Computed values

[r2SCAN+rVV10] BaCuScTeSe2 in Cmcm (remark: elastically unstable): mass density = 5.64 g/cm³
[r2SCAN+rVV10] amorphous Ge–Sb–Te–S (5 at.% Ge, 13 at.% Sb, 76 at.% Te and 6 at.% S) (remark: a learned potential made the glass): ρ = 5.61 g/cm³